| formula | symmetry | system | theory | remark | mean electron effective mass [electron masses] |
|---|---|---|---|---|---|
| C₃₀H₁₈ | P2₁/c | under an applied pressure of 2 GPa | rVV10 | doubtful | 1.77 |
| LiCdGaF6 | P-31c | - | r²SCAN | - | 0.54 |
| Al₂CoLa₃O₉ | P-3m1 | - | r2SCAN+U | - | 2.00 |
| Cs3RbAuI2Cl | Pm | - | r²SCAN | - | 0.67 |
| CdINiO₆ | P-31c | - | r²SCAN | - | 7.70 |
| Li₃O₈Y₃Zr | C222 | - | r²SCAN | - | 0.84 |
| AgInO₈Se₂ | R-3 | - | r²SCAN | - | 0.39 |
| KO₅Sr₂Ta | Immm | - | r²SCAN | - | 2.20 |
| 6H-BaTcO3 | P63/mmc | - | r²SCAN | - | 2.10 |
| Cl₁₂Fr₄MnSb₂ | R-3m | - | r2SCAN+U+rVV10 | - | 0.78 |
| H₄KRbZn | Cmcm | - | r²SCAN | - | 0.62 |
| Ag₃InSe₄Ti | P-43m | - | M06-SX | - | 1.13 |
| Mg₂P₂Sr | I4/mmm | - | GGA-PBEsol | - | 0.27 |
| AgGa₂LiTe₄ | I-42m | - | r²SCAN | doubtful | 0.13 |
| F₇Na₂RhZn | Imma | - | r²SCAN | - | 2.80 |
| chalcopyrite MgP₂Si | - | - | PBEsol+D3(BJ) | - | 0.34 |
| C₄FeO₄ | Ibam | lattice fixed to that of RuC₄O₄ | LDA | doubtful | 6.15 |
| Ca2ScGaTe5 | Cmc21 | - | r2SCAN+rVV10 | - | 0.35 |
| As4Se3SBr4 | Cm | - | rVV10 | - | 0.23 |
| AsO₆VZn | P-31c | - | r²SCAN | - | 1.10 |
| As₄PdPt₃Zr₃ | Cm | - | GGA-PBEsol | - | 0.28 |
| F₃Li₂Rb | I4/mmm | - | r²SCAN | - | 0.58 |
| Al₃AsBP₃ | P3m1 | - | r²SCAN | - | 0.20 |
| F₉Mg₂NiTl₃ | P-3m1 | - | r2SCAN+U | - | 7.30 |